Computed values

| Crystal | Space group | Method | Width of the hyperbolic region [eV] | Mean ε2 over 800–2500 nm (interband only, no Drude term) |
|---|---|---|---|---|
| SrPt$_5$Sb$_2$ (strontium platinum antimonide) | Immm, #71 | r²SCAN | 0.00 | 37 |
| CuSnAs (copper tin arsenide) | P3m1, #156 | r²SCAN | 0.23 | 14 |
| Ba$_3$F$_2$N$_5$Ta$_2$ | I4/mmm, #139 | r²SCAN | 0.51 | 0.34 |
| Ca2ScPt2 | C2/c | r²SCAN | 0.00 | 33 |